{"formula": "Y5Sn2Si2", "sg": "Cmce", "xc": "r2SCAN", "formation energy [eV/atom]": -0.85}
{"formula": "Sc₄PtCu₃", "sg": "P4/mmm, No. 123", "xc": "r2SCAN", "resistivity times mean free path along worst axis [×10⁻¹⁶ Ω m²]": 11.0}